rhombohedral Sr$_{2}$LaN$_{2}$ in R-3m, #166 was studied in r2SCAN+rVV10, where its heat of formation equals -1.06 eV atom⁻¹.

rhombohedral Hf$_{5}$Tl$_{2}$C$_{3}$ in R-3m, #166 was studied in r2SCAN, where its heat of formation equals -0.81 eV atom⁻¹.